Formula  Theory  Remark  Unrelaxed work of separation [J/m²]  Spacing [Å]  Work function of the contact [eV]  Change of vacuum level on adding the sheet [eV]
monolayer MoS2 on TiN(100)  r2SCAN+rVV10  -  0.733  2.912  2.896  1.451
monolayer TiS3 on TaN(110)  r2SCAN+rVV10  the sheet didn't stay whole  4.53  2.27  4.46  0.400